{"compound": "Cu2Au5Al2", "space_group": "P1", "method": "DFT-r2SCAN", "minimum gold–aluminum bond distance d_min [Å]": 2.57, "minimum copper–aluminum bond distance d_min [Å]": 2.61, "minimum copper–gold bond distance d_min [Å]": 2.63}
{"compound": "Ba₂MoF₈", "space_group": "C2/m", "method": "r²SCAN+U", "minimum molybdenum–fluorine bond distance d_min [Å]": 1.92, "minimum barium–fluorine bond distance d_min [Å]": 2.56}
{"compound": "GdMnCl6", "space_group": "C2", "method": "r²SCAN+U+rVV10", "minimum manganese–chlorine bond distance d_min [Å]": 2.29, "minimum gadolinium–chlorine bond distance d_min [Å]": 2.63}
{"compound": "Hf5C4O", "space_group": "C2/m", "method": "DFT-r2SCAN", "minimum hafnium–carbon bond distance d_min [Å]": 2.24, "minimum hafnium–oxygen bond distance d_min [Å]": 2.37}
{"compound": "Ca₃Pd₂Zn", "space_group": "Pnma", "method": "DFT-r2SCAN", "minimum palladium–zinc bond distance d_min [Å]": 2.53, "minimum calcium–zinc bond distance d_min [Å]": 3.02, "minimum calcium–palladium bond distance d_min [Å]": 3.06}
{"compound": "Ca₈Mg₂Sn", "space_group": "Immm", "method": "DFT-r2SCAN", "minimum calcium–tin bond distance d_min [Å]": 3.24, "minimum calcium–magnesium bond distance d_min [Å]": 3.49, "distance between nearest calcium atoms [Å]": 3.60}
{"compound": "MgMnRh₂", "space_group": "Fm3̄m", "method": "DFT-r2SCAN", "minimum magnesium–rhodium bond distance d_min [Å]": 2.64, "minimum manganese–rhodium bond distance d_min [Å]": 2.64}
{"compound": "Sr₂Mg₃In", "space_group": "R3̄m", "method": "DFT-r2SCAN", "distance between nearest magnesium atoms [Å]": 3.15, "minimum magnesium–indium bond distance d_min [Å]": 3.19, "minimum strontium–indium bond distance d_min [Å]": 3.69}
{"compound": "Cu3MgCo4O12", "space_group": "Im-3", "method": "r²SCAN+U", "minimum copper–oxygen bond distance d_min [Å]": 1.84, "minimum cobalt–oxygen bond distance d_min [Å]": 1.88, "minimum magnesium–oxygen bond distance d_min [Å]": 2.47}
{"compound": "CuRuTeO₆", "space_group": "C2/c", "method": "r²SCAN+U", "minimum ruthenium–oxygen bond distance d_min [Å]": 1.93, "minimum tellurium–oxygen bond distance d_min [Å]": 1.94, "minimum copper–oxygen bond distance d_min [Å]": 2.03}
{"compound": "K₆InBi₃", "space_group": "P1̄", "method": "r²SCAN+rVV10", "minimum indium–bismuth bond distance d_min [Å]": 2.89, "minimum potassium–bismuth bond distance d_min [Å]": 3.52}
{"compound": "NaRhTe₂", "space_group": "P3̄m1", "method": "r²SCAN+rVV10", "minimum rhodium–tellurium bond distance d_min [Å]": 2.68, "minimum sodium–tellurium bond distance d_min [Å]": 3.18}
{"compound": "BaAu₄In₂Al", "space_group": "R3̄m", "method": "DFT-r2SCAN", "minimum gold–aluminum bond distance d_min [Å]": 2.70, "minimum gold–indium bond distance d_min [Å]": 2.71, "minimum barium–gold bond distance d_min [Å]": 3.49}
{"compound": "RaPb(SO₄)₂", "space_group": "Pmc2₁", "method": "DFT-r2SCAN", "minimum sulfur–oxygen bond distance d_min [Å]": 1.46, "minimum lead–oxygen bond distance d_min [Å]": 2.57, "minimum radium–oxygen bond distance d_min [Å]": 2.82}
{"compound": "RhZn2", "space_group": "Pnma", "method": "DFT-r2SCAN", "minimum rhodium–zinc bond distance d_min [Å]": 2.57}
{"compound": "FeRhIr₆", "space_group": "P4/mmm", "method": "DFT-r2SCAN", "minimum iron–iridium bond distance d_min [Å]": 2.69, "distance between nearest iridium atoms [Å]": 2.69, "minimum rhodium–iridium bond distance d_min [Å]": 2.70}